First-principles data

According to r2SCAN+rVV10, MgGa₂Te₂Se₂ (C2) has a shear modulus of 19 GPa and a Young's modulus of 49 GPa.
At the DFT-r2SCAN level, Cu₈Zn₂Ga (Immm) shows a reflectance (450 nm) of 52 %, a reflectance (550 nm) of 74 %, a reflectance (633 nm) of 86 % and a reflectance (650 nm) of 87 %.